DFT results

With PBE+D3, we obtain for tetragonal Cu4O3 [I41/amd, tetragonal] a unit cell volume (28 atoms) of 335.2 Å³.
Calculations on rhombohedral In4AlP5 [R3m, rhombohedral] with DFT-PBEsol yield a unit cell volume (hexagonal axes) of 730.6 Å³, a number of formula units Z of 3 and a volume per atom of 24.35 Å³.
Calculations on Pb3HgSeTe3 [Amm2] with HISS yield a conventional cell volume (Z = 2) of 535.3 Å³ and a volume per atom of 33.46 Å³.
With DFT-r2SCAN, we obtain for hexagonal LuHfTaB6 [P-6m2, hexagonal] a unit-cell volume of 88.65 Å³ and a number of formula units Z of 1.
With DFT-r2SCAN, we obtain for Y3PdZn8 [R3m] a volume of the conventional unit cell (hexagonal axes, Z = 3) of 633.2 Å³.
Calculations on tetragonal Ni2TaSi [P4mm, tetragonal] with PW91 yield a unit cell volume of 51.68 Å³, a number of atoms in the cell of 4 and a volume per atom of 12.92 Å³.
Calculations on beta-MnB with DFT-HSE06 (remark: doubtful) yield a volume of the conventional unit cell of 74.17 Å³ and a number of atoms in the cell of 8.
With DFT-r2SCAN, we obtain for tetragonal Y2Pt9Zn [P4/mmm, tetragonal] a unit cell volume of 196.8 Å³ and a number of formula units Z of 1.
With DFT-r2SCAN, we obtain for tetragonal Cu12In3Sn [P4/mmm, tetragonal] a cell volume V of 221.7 Å³ and a number of atoms in the cell of 16.
Calculations on rhombohedral Cu3FeS8 [R-3, rhombohedral] with DFT-r2SCAN yield a cell volume V (hexagonal axes) of 550.4 Å³ and a number of formula units Z of 3.
With DFT-PBEsol, we obtain for Mg4Ag3Au [Im-3m] a volume of the unit cell of 280.4 Å³, a number of formula units Z of 2 and a volume per atom of 17.53 Å³.
Calculations on tetragonal RbPoF5 [I4mm, tetragonal] with DFT-r2SCAN yield a unit cell volume (14 atoms) of 453.6 Å³.
With DFT-PBE, we obtain for cubic PtCuAl [F-43m, cubic] a volume of the conventional unit cell (Z = 4) of 192.5 Å³.
Calculations on orthorhombic AuIn5 [Cmmm, orthorhombic] with PET-OMat-S (machine-learned potential) yield a cell volume of 307.9 Å³ and a number of atoms in the cell of 12.
Calculations on YRu2Ga2 [I4/mmm] with DFT-r2SCAN yield a unit cell volume (Z = 4) of 353.4 Å³.
With DFT-r2SCAN, we obtain for SrScGe [P4/nmm] a cell volume of 165.0 Å³, a number of formula units Z of 2 and a volume per atom of 27.50 Å³.
With DFT-r2SCAN, we obtain for orthorhombic TiGeSi [Cmcm, orthorhombic] a cell volume (Z = 4) of 181.7 Å³.
Calculations on tetragonal AgAu [P4/mmm, tetragonal] with DFT-PBE yield a volume of the unit cell (2 atoms) of 35.42 Å³ and a volume per atom of 17.71 Å³.
Calculations on orthorhombic TaNbSi [Fmmm, orthorhombic] with DFT-HSE06 yield a unit cell volume (24 atoms) of 385.7 Å³.
With MACE-MPA-0 (machine-learned potential), we obtain for monoclinic KYSO [P2/m, monoclinic] a unit cell volume of 179.8 Å³ and a number of formula units Z of 2.
Calculations on orthorhombic W3Mo [Immm, orthorhombic] with DFT-PBEsol yield a unit-cell volume of 124.8 Å³, a number of atoms in the cell of 8 and a volume per atom of 15.60 Å³.
With r2SCAN+rVV10, we obtain for monoclinic BiRuO5 [Cc, monoclinic] a unit cell volume of 331.0 Å³ and a number of atoms in the cell of 28.
Calculations on tetragonal SrCoMgGa2 [P4/mmm, tetragonal] with DFT-r2SCAN yield a volume of the unit cell (5 atoms) of 102.5 Å³.
Calculations on tetragonal Cs2InCl5 [P4/mmm, tetragonal] with DFT-r2SCAN yield a unit-cell volume of 288.9 Å³ and a number of formula units Z of 1.
Calculations on rhombohedral KRuS3 [R-3m, rhombohedral] with r2SCAN-L yield a unit cell volume (hexagonal axes) of 684.3 Å³ and a number of atoms in the cell of 30.
With WC, we obtain for tetragonal BaLi2Se2 [I4/mmm, tetragonal] a unit cell volume (10 atoms) of 227.3 Å³ and a volume per atom of 22.73 Å³.
Calculations on bcc Rb with r2SCAN+D3 yield a unit cell volume (2 atoms) of 184.2 Å³.
With MACE-MPA-0 (machine-learned potential), we obtain for tetragonal ZrGeSi2Se8 [I-4, tetragonal] a unit cell volume of 562.9 Å³ and a number of formula units Z of 2.
With r2SCAN+rVV10, we obtain for orthorhombic KLiBeO2 [Pbcm, orthorhombic] a cell volume (Z = 4) of 260.6 Å³.
Calculations on CoPt12Ni3 [P4/mmm] with MACE-MPA-0 (machine-learned potential) yield a conventional cell volume of 234.2 Å³ and a number of atoms in the cell of 16.
Calculations on cubic Sc3MoN [Pm-3m, cubic] with PET-OMat-S (machine-learned potential) yield a cell volume V (Z = 1) of 85.01 Å³.
Calculations on tetragonal CuInGeS4 [I-4, tetragonal] with r2SCAN+rVV10 yield a cell volume V of 296.8 Å³ and a number of atoms in the cell of 14.